Calculated properties

Ba3Sr3Pb2SbGe3 in C2 / PBEsol / volume of the conventional unit cell (24 atoms) 802.2 Å³
HfMoN<sub>2</sub> in P3m1, trigonal / PET-OMat-S (machine-learned potential) / volume of the conventional unit cell 132.9 Å³ / number of formula units Z 3
NbCoPd in Imm2, orthorhombic / PBEsol / volume of the conventional unit cell 84.76 Å³ / number of atoms in the cell 6
Pb3Ge3S2Se2Te2 in Cm / r2SCAN / volume of the conventional unit cell 675.9 Å³ / number of formula units Z 2 / volume per atom 28.16 Å³